Computed values

According to DFT-PBE, yttrium disilicide (P6/mmm) has a volume of the unit cell of 57.26 Å³ and a number of atoms in the cell of 3.
At the DFT-r2SCAN level, TlAg3O3 (R3m) shows a volume of the unit cell (hexagonal axes, Z = 3) of 364.1 Å³.
According to r²SCAN+U, Tl3PuBr6 (P21/c) has a cell volume of 743.4 Å³, a number of atoms in the cell of 20 and a volume per atom of 37.17 Å³.
At the PET-OMat-S (machine-learned potential) level, Mg3CdS4 (P-43m) shows a cell volume V of 190.6 Å³, a number of formula units Z of 1 and a volume per atom of 23.83 Å³.